MgCd3S4 (R3m, no. 160) was studied in r2SCAN, where its unit cell volume (hexagonal axes) equals 593.4 Å³ and its number of formula units Z equals 3.
AcAs (Fm-3m, no. 225) was studied in HSE06, where its unit cell volume equals 265.6 Å³, its number of formula units Z equals 4 and its volume per atom equals 33.20 Å³.
Pt2Nb3Ta3 (R32, no. 155) was studied in PBEsol, where its unit-cell volume (hexagonal axes) equals 406.0 Å³, its number of formula units Z equals 3 and its volume per atom equals 16.92 Å³.
Within r2SCAN, Rb2Si2O5 (C2/c, no. 15) is found to have a unit-cell volume of 1218 Å³ and a number of atoms in the cell of 72.
MoV2N (P4/nmm) was studied in r2SCAN, where its conventional cell volume (8 atoms) equals 92.93 Å³ and its volume per atom equals 11.62 Å³.
GaCuZn4As (P4/mmm, no. 123) was studied in SevenNet-0 (machine-learned potential), where its conventional cell volume equals 117.2 Å³ and its number of formula units Z equals 1.
Within PBEsol, Ga2CuAuO4 (P-6m2, no. 187) is found to have a unit cell volume of 91.72 Å³ and a number of atoms in the cell of 8.
Ge4Si5O18 (C2, no. 5) was studied in r2SCAN, where its volume of the conventional unit cell equals 702.0 Å³ and its number of formula units Z equals 2.
Within PET-OMAD-S (machine-learned potential), Sn2Cd3Ag3 (Pmm2, no. 25) (remark: doubtful: it relaxed to a cell whose proportions differ from the given one's by over 8%) is found to have a cell volume V (Z = 1) of 163.3 Å³.
AuBaGe (P63/mmc, no. 194) was studied in r2SCAN, where its unit-cell volume (Z = 2) equals 169.4 Å³.
Ti2CoFe (Fm-3m, no. 225) was studied in PET-OMat-S (machine-learned potential), where its unit cell volume equals 208.8 Å³ and its number of atoms in the cell equals 16.
Within r²SCAN+rVV10, CuIrS2 (P21/m) is found to have a unit-cell volume of 144.7 Å³ and a number of atoms in the cell of 8.
B20 AlPt (P213, no. 198) was studied in r2SCAN, where its unit cell volume equals 116.1 Å³, its number of formula units Z equals 4 and its volume per atom equals 14.51 Å³.
TiNb3Ta2C6 (Pm, no. 6) was studied in PBEsol, where its unit cell volume (Z = 1) equals 129.9 Å³.
wurtzite CdSe (P63mc, no. 186) was studied in PBE, where its conventional cell volume equals 120.3 Å³ and its number of atoms in the cell equals 4.
Within PET-OMat-S (machine-learned potential), SnAlNi (F-43m, no. 216) is found to have a unit cell volume of 210.0 Å³ and a number of formula units Z of 4.
Within AM05, Al3Cu2AuZrSc2 (Amm2, no. 38) is found to have a unit cell volume of 305.9 Å³ and a number of formula units Z of 2.
Within PBE, HfZrO4 (P21/c) is found to have a cell volume of 155.1 Å³ and a number of atoms in the cell of 12.
Within r²SCAN+rVV10, HgSn13Se26 (R-3) is found to have a unit cell volume (hexagonal axes, 120 atoms) of 3196 Å³.
FeK4O4 (P-1, no. 2) was studied in r²SCAN+U, where its unit cell volume (18 atoms) equals 330.1 Å³ and its volume per atom equals 18.34 Å³.
Within r2SCAN, LuY2Fr3S6 (C2/m, no. 12) is found to have a unit-cell volume (Z = 2) of 708.4 Å³.
Within r2SCAN, OsLi3H7 (Cm, no. 8) is found to have a conventional cell volume of 172.3 Å³ and a number of formula units Z of 2.
Within MACE-MPA-0 (machine-learned potential), NbTiN2 (P-6m2, no. 187) is found to have a conventional cell volume of 41.50 Å³ and a number of formula units Z of 1.
Within PW91, GaYO3 (R-3c, no. 167) is found to have a cell volume V (hexagonal axes, 30 atoms) of 342.8 Å³.
SiS2-type BeCl2 was studied in r²SCAN+rVV10, where its cell volume V equals 260.0 Å³ and its number of formula units Z equals 4.
InCuHf (P63/mmc, no. 194) was studied in MACE-MPA-0 (machine-learned potential), where its volume of the conventional unit cell equals 109.6 Å³ and its number of atoms in the cell equals 6.
SnAlNiMn (F-43m, no. 216) was studied in PBE, where its cell volume V equals 250.7 Å³ and its number of atoms in the cell equals 16.
Zn3STe2 (Cc) was studied in HSE06, where its unit cell volume equals 616.3 Å³, its number of atoms in the cell equals 24 and its volume per atom equals 25.68 Å³.
Rb4Hg3F10 (I4/mmm) was studied in r2SCAN, where its volume of the conventional unit cell equals 658.9 Å³ and its number of formula units Z equals 2.
Within rigid-ion Morse (force field), SnZnSi2O7 (C2, no. 5) is found to have a cell volume V (22 atoms) of 252.2 Å³.
AlGa7Te8 (P3m1, no. 156) was studied in HSE06+D3(BJ), where its cell volume (16 atoms) equals 461.5 Å³.
TiSiO4 (P63mc, no. 186) was studied in rigid-ion Morse (force field), where its volume of the unit cell equals 240.2 Å³ and its number of formula units Z equals 2.